Computed values

| crystal | symmetry | system | functional | remark | result |
|---|---|---|---|---|---|
| ScAgTe2 | No. 164 | mobile holes (h⁺) | r²SCAN with spin–orbit coupling | The undoped crystal's own electrons and holes change the coefficient by 10 μV/K or more up to 10¹⁸ per cm³ at 300 K, up to 10¹⁹ at 600 K and up to 10²⁰ at 900 K, and the second set's often at heavier doping and lower temperature too. Those values hang on the gap, and on giving electrons and holes the same relaxation time. r2SCAN usually makes a gap too narrow. HSE06 gives these bands a gap of 0.52 eV | Seebeck coefficient at 600 K (doping 1e+18 per cm³) 59 μV/K; Seebeck coefficient at 600 K (doping 1e+19 per cm³) 130 μV/K; Seebeck coefficient at 600 K (doping 1e+20 per cm³) 87 μV/K |
| BaAgScSe2S | Cmcm | electrons | r²SCAN with spin–orbit coupling | - | Seebeck coefficient at 600 K (doping 1e+18 per cm³) -595 μV/K; Seebeck coefficient at 600 K (doping 1e+19 per cm³) -398 μV/K; Seebeck coefficient at 600 K (doping 1e+20 per cm³) -213 μV/K; Seebeck coefficient at 600 K (doping 1e+21 per cm³) -81 μV/K |